Simulation summary

compound; symmetry; theory; net magnetic moment μ [μ_B/atom]
H4FeO2Br2; C2/m; r²SCAN; 0.44